{"formula": "Ga3PAsSb", "sg": "Imm2", "xc": "r²SCAN", "unit-cell volume (12 atoms) [Å³]": 285.3}
{"formula": "ZrWS4 (zirconium tungsten sulfide)", "sg": "P-6m2, hexagonal", "xc": "PBE+D3(BJ)", "unit-cell volume (6 atoms) [Å³]": 116.1}
{"formula": "LiNbBr6 (lithium niobium bromide)", "sg": "R-3, rhombohedral", "xc": "r2SCAN+rVV10", "unit-cell volume (hexagonal axes) [Å³]": 655.4, "number of atoms in the cell": 24, "volume per atom [Å³]": 27.31}
{"formula": "Hf3NbCN3", "sg": "P4/mmm", "xc": "MACE-MPA-0 (machine-learned potential)", "unit-cell volume [Å³]": 92.97, "number of atoms in the cell": 8}
{"formula": "SnZnS2 (tin zinc sulfide)", "sg": "Pm, monoclinic", "xc": "rVV10", "unit-cell volume (Z = 1) [Å³]": 103.9}
{"formula": "intermetallic Pd3InBi2", "sg": "Cmcm, orthorhombic", "xc": "r²SCAN", "unit-cell volume [Å³]": 521.3, "number of atoms in the cell": 24}
{"formula": "Zn3HgS4 (zinc mercury sulfide)", "sg": "P-43m, cubic", "xc": "PBE+D3", "unit-cell volume [Å³]": 167.4, "number of formula units Z": 1, "volume per atom [Å³]": 20.93}
{"formula": "defect chalcopyrite mercury gallium sulfide", "sg": "I-4, tetragonal", "xc": "r2SCAN+rVV10", "unit-cell volume (Z = 2) [Å³]": 313.2}
{"formula": "In2GaAlO6 (indium gallium aluminum oxide)", "sg": "P-6m2, hexagonal", "xc": "PBE+D3(BJ)", "unit-cell volume [Å³]": 115.5, "number of formula units Z": 1}
{"formula": "InPbBi", "sg": "P63mc", "xc": "r2SCAN+rVV10", "unit-cell volume [Å³]": 179.8, "number of formula units Z": 2}
{"formula": "Ti2Ru4Ni2B (titanium ruthenium nickel boride)", "sg": "I4/mmm, tetragonal", "xc": "MACE-MPA-0 (machine-learned potential)", "unit-cell volume (Z = 2) [Å³]": 232.2}
{"formula": "Mn2Se3 (manganese selenide)", "sg": "P21/m, monoclinic", "xc": "GGA-PBEsol", "unit-cell volume [Å³]": 176.7, "number of formula units Z": 2}
{"formula": "MgSnTeO6", "sg": "P-31c, trigonal", "xc": "r²SCAN", "unit-cell volume [Å³]": 210.8, "number of atoms in the cell": 18, "volume per atom [Å³]": 11.71}
{"formula": "BaCuF4", "sg": "Cmc21", "xc": "LDA", "remark": "doubtful: this method may have relaxed the cell to another structure than the given one", "unit-cell volume (24 atoms) [Å³]": 315.9}
{"formula": "zinc monoselenide", "sg": "P63/mmc, hexagonal", "xc": "LAK", "unit-cell volume (4 atoms) [Å³]": 79.34, "volume per atom [Å³]": 19.84}
{"formula": "Sr2Zn3", "sg": "P-3m1", "xc": "r²SCAN", "unit-cell volume (Z = 1) [Å³]": 148.7}
{"formula": "intermetallic TaZrW2", "sg": "P2/m, monoclinic", "xc": "GGA-PBEsol", "unit-cell volume [Å³]": 68.87, "number of formula units Z": 1, "volume per atom [Å³]": 17.22}
{"formula": "Ni3Pt7Cu2", "sg": "Fmmm", "xc": "r²SCAN", "unit-cell volume [Å³]": 656.6, "number of formula units Z": 4}
{"formula": "natrotantite (Na2Ta4O11)", "xc": "PBE+D3", "unit-cell volume (hexagonal axes, 102 atoms) [Å³]": 1235}
{"formula": "Cs4RuO4 (cesium ruthenium oxide)", "sg": "I4/m, tetragonal", "xc": "MACE-MPA-0 (machine-learned potential)", "remark": "not the ground state", "unit-cell volume (Z = 2) [Å³]": 455.9}
{"formula": "MgHgSi2As4", "sg": "I-42m, tetragonal", "xc": "r2SCAN+rVV10", "unit-cell volume [Å³]": 374.1, "number of atoms in the cell": 16}
{"formula": "C4H6N2S2Si", "sg": "Pmmn, orthorhombic", "xc": "rVV10", "unit-cell volume [Å³]": 388.3, "number of atoms in the cell": 30}
{"formula": "intermetallic Li2MgAl", "sg": "F-43m, cubic", "xc": "r²SCAN", "unit-cell volume [Å³]": 291.0, "number of atoms in the cell": 16}
{"formula": "Rb2SeCl6", "sg": "Fm-3m, cubic", "xc": "r²SCAN", "unit-cell volume (36 atoms) [Å³]": 1023, "volume per atom [Å³]": 28.42}